| Formula | Symmetry | Case | Theory | Remark | Result |
|---|---|---|---|---|---|
| α-FeSi$_2$ on an AlGaN$_2$ (10$\bar{1}$0) substrate | - | - | r2SCAN | - | specific interfacial energy 2.00 J m⁻² |
| RbCoIrCl6 | C2 | - | r2SCAN+U+rVV10 | - | formation enthalpy -1.15 eV/atom |
| orthorhombic Ru$_4$Ti$_3$Zr | Pmmm | - | r2SCAN | - | CIELAB lightness 81; CIELAB a* 0.00; b* value -1; chroma (C*$_{ab}$) 1 |
| monoclinic CaF$_5$In | C2/c | In antisite on the Ca site | r2SCAN with HSE06 band edges | - | PL FWHM (300 K, hole capture, initial charge -1) 0.81 eV |
| cubic BiCu$_4$Mg | F$\bar{4}$3m | Pt incorporated on the Cu sublattice, sublattice concentration 1/16 | PBEsol | - | density of states N(E) averaged over approximately E$_F$ ± 0.4 eV 0.332 states/eV per atom |
| hexagonal CTc$_2$ | P6$_3$/mmc | - | r2SCAN | - | nearest-neighbour Tc–C distance 2.14 Å |
| monoclinic AgW$_6$ | C2/m | - | PBEsol | - | Debye characteristic temperature from elastic data 327.6 K |
| tetragonal Ba$_4$Sb$_4$Ti | P4$_2$/nmc | interstitial Ti, in the growth limit that most favours this defect | r2SCAN+rVV10 with HSE06 band edges | - | ΔH$_f$ (E$_F$ = E$_{VBM}$ + E$_g$/2) 1.46 eV |
| monoclinic O$_5$Pb$_2$Se | C2/m | - | r2SCAN | - | elastic tensor component C$_{46}$ 4.5 GPa |
| orthorhombic Pt$_4$TiZn$_3$ | Pmma | - | r2SCAN | - | net magnetization 0.00 μ_B/atom |
| cubic Ba$_2$S$_6$SnTi | Fm$\bar{3}$m | - | HSE06 | without LO-TO splitting | ω$_{max}$(Γ) 432 cm⁻¹ |
| Ni2V2O7 | C2/m | - | r2SCAN+U | - | electron band mass 3.40 m_e |